r2SCAN+U predicts that YFe(AsO4)2 (space group I-4m2) has a splitting between the top valence band and the next same-spin band of 0.00 eV.
r2SCAN+rVV10 gives BaSrMnSe$_3$ (space group Pnma) a splitting between the top valence band and the next same-spin band of 0.00 eV.
r2SCAN+rVV10 gives Tl3TcBr7 (space group Cm) a splitting between the top valence band and the next same-spin band of 0.04 eV.
r2SCAN+U predicts that Ac2FeInO6 (space group C2/m) has a splitting between the top valence band and the next same-spin band of 0.36 eV.